Computed values

Task: estimate the r2SCAN+U result for double perovskite Ca2FeOsO6 (P21/c).
Answer: shear modulus 84.8 GPa, Young's modulus 220 GPa, Poisson ratio 0.30, density 6.16 g/cm³, hydrostatic bulk modulus 180 GPa and universal anisotropy index 0.08

Q: What does r2SCAN+rVV10 give for the (110) surface of Ca3PI3 (I4132) (ending in half a plane of Ca2I4 over PI3)?
A: The outer atoms move out from slab middle (Ca) is -0.34 Å.

Task: estimate the r2SCAN, from the Fermi surface result for ordered AuHg₀.₇₅Zn₀.₂₅ (P4/mmm).
Answer: mean plasma frequency 7.65 eV

Task: estimate the r2SCAN result for CsAsO₃ (P2₁/c).
Answer: energy of formation -1.67 eV/atom

Task: estimate the WC result for CoNi5Si6 (Pmm2).
Answer: energy of formation -0.54 eV/atom

Task: estimate the EAM (force field) result for Zr₂Co₂Ag (Immm) ((001) biaxial strain, ε = -1.5%) (remark: doubtful: it relaxed to a cell whose proportions differ from the given one's by over 8%; without LO-TO splitting).
Answer: top optical phonon 309 cm-1

Task: estimate the r2SCAN+rVV10 result for CdUBr₆ (C2/m).
Answer: nearest neighbours (U–Br) 2.78 Å and nearest neighbours (Cd–Br) 2.79 Å

Q: What does r2SCAN+rVV10 give for BiNOF₆ (P1) (ISPIN = 1)?
A: The density is 4.82 g/cm³ and the cohesive energy is 3.30 eV/atom.

Task: estimate the r2SCAN+rVV10 result for La₃PS₆ (Cmc2₁).
Answer: electrons per atom (filled shells, La 5d) 1.7, electrons per atom (filled shells, La 4f) 0.2, band centre from the valence band top (filled shells, La 4f) -1.48 eV, electrons per atom (filled shells, P 3p) 2.8, electrons per atom (filled shells, S 3p) 4.7 and band centre from the valence band top (filled shells, S 3p) -2.28 eV

Q: What does r2SCAN give for Sr2HoSbO6 (P21/c)?
A: The rms displacement at 298 K (Sr, a) is 0.083 Å, the rms displacement at 298 K (Sr, b) is 0.088 Å, the rms displacement at 298 K (Sr, c) is 0.084 Å, the rms displacement at 298 K (Ho, a) is 0.059 Å, the rms displacement at 298 K (Ho, b) is 0.059 Å and the rms displacement at 298 K (Ho, c) is 0.060 Å.

Task: estimate the PBEsol result for Ba4CuAgSc2O8 (I4/mmm).
Answer: energy of formation -2.00 eV/atom

Q: What does r2SCAN give for Cu₂SnTeSe₂ (Imm2)?
A: The calculated band gap is 0.00 eV.